Computed values

Q: What does r²SCAN+U, scaled to measurement give for Sr2MgTeO6 (C2/m)?
A: The energy of Mn²⁺'s emission from r2SCAN+U is 2.01 eV.

Q: What does r²SCAN+U, scaled to measurement give for ZnSBr2 (C2)?
A: The energy of Mn²⁺'s emission from r2SCAN+U is 2.42 eV.